compound, space group, theory, lowest optical phonon frequency at Γ (imaginary shown as negative) [1/cm], directionally averaged linear coefficient of thermal expansion (CTE) at 300 K [ppm/K], overall Grueneisen parameter (T = 300 K), heat capacity at constant pressure (300 K) [J/(mol K)], standard entropy at 298.15 K [J/(mol K)]
ordered Sn0.5Ge0.25Si0.25O2, "Cmmm, orthorhombic", r²SCAN, 130.3, 4.095, 1.070, 51.78, 42.75